HSE06+D3(BJ) gives a sheet of ZrSnSe4 (space group Pmn21) (3 layers) (remark: doubtful) a surface electron affinity of 6.0 eV. r²SCAN+rVV10 predicts that monoclinic Hf1 Hg2 I6 K2 (space group C2/m) has a field gradient Vzz (K) of 0.91 ×10²¹ V/m², a field gradient's asymmetry (K) of 0.02, a quadrupole coupling size (K) of 1.33 MHz, a highest NQR line (K) of 0.663 MHz and a field gradient Vzz (Hf) of -1.70 ×10²¹ V/m². DFT (r2SCAN) gives Ir-193 Moessbauer spectrometry of tetragonal Ir1 Ni4 Pt5 (space group P4/mmm) an isomer shift against Ir metal (Ir) of -0.43 mm/s. DFT (r2SCAN) gives hexagonal As1 Hf1 P1 Zr1 (space group P6₃mc) a formation energy of -1.4 eV per atom.